Calculated properties

With PBEsol with the coupling to phonons, we obtain for ZrNb3C4 in R-3m an electronic heat capacity coefficient γ_el of 11.21 mJ/(mol K²).